Crystal & Space group & Case & Theory & Remark & Result \\
\hline
RhKF6 & R-3 & under 10 GPa & MS0 & - & total magnetic moment per atom 0.25 μB per atom \\
amorphous Al2O3–HfO2 (34.2 mol% Al2O3, 65.8 mol% HfO2) & - & - & r²SCAN+rVV10 & a learned potential made the glass & Cahill-Pohl minimum thermal conductivity at room temperature 1.1 W/(m·K); Cahill–Pohl κ_min in the high-temperature limit 1.3 W/(m·K); longitudinal acoustic velocity 5.60 km s⁻¹; transverse sound velocity 2.99 km s⁻¹ \\
C10H16Cu3N10Zn & P-1 & - & HSE06 hybrid DFT & - & calculated Eg (direct) 3.75 eV \\
GaMgCa & Pmmn & - & r2SCAN meta-GGA & - & volume 24.6 A^3/atom \\
L12 AgCu3 & - & 300 K & r2SCAN meta-GGA & - & cubic force at classical thermal amplitudes (% of harmonic) 19; four-phonon percentage of the total scattering rate of heat-carrying phonons 13; percent of lattice heat conduction due to interband phonon tunneling 6 \\
Sn5AsP4 & Immm & - & r2SCAN meta-GGA & - & bare plasma frequency ωpl 8.33 eV; root-mean-square Fermi velocity 13.8 ×10⁵ m/s; ρλ 9.96 ×10⁻¹⁶ Ω m²; min. plasma freq. 8.02 eV; largest principal value of ωp 8.60 eV; best-axis ρλ 9.46 ×10⁻¹⁶ Ω m² \\
Sn4Ga3PdBa2 & P-4m2 & - & r2SCAN meta-GGA & - & Ba 5d projected DOS at the Fermi level (states/eV per Ba atom) 0.34; Pd 4d projected DOS at the Fermi level (states/eV per Pd atom) 0.25; Ga 4s projected DOS at the Fermi level (states/eV per Ga atom) 0.092; Ga 4p projected DOS at the Fermi level (states/eV per Ga atom) 0.23; Sn 5s projected DOS at the Fermi level (states/eV per Sn atom) 0.068; Sn 5p projected DOS at the Fermi level (states/eV per Sn atom) 0.39 \\
Ti2NbSi2 & P4/mbm & -1.5% uniaxial strain along [110] & HSE06 hybrid DFT & - & min. optical phonon freq. at Γ (imag. as negative) 122.4 cm⁻¹ \\